formula, space group, theory, width of the fully spin-polarized energy window below the VBM [eV], conduction band edge splitting ΔEc between spin channels [eV]
Rb3AcPu2Te6, C2/m, r²SCAN+rVV10, 0.75, 1.10
Cl6Fe2H, P-1, r²SCAN+U+rVV10, 0.38, 1.58
CrMgO3, P-1, r²SCAN+U, 1.24, 1.56
K2TlCeBr6, P21/c, r²SCAN+U, 0.95, 0.86
CaF4Ni, C2/c, r²SCAN+U, 0.09, 0.98
AuCl6CuRb, P1, r²SCAN+U+rVV10, 0.11, 0.31
MnO24P6Sb2Ti3, P1, r²SCAN+U, 1.53, 0.19
alpha-plutonium(III) oxide, -, r²SCAN+U, 3.11, 0.24